Calculated properties

[DFT (r2SCAN)] CsZn₂SnP₃ [Ama2, #40]: net moment = 0.00 μB/atom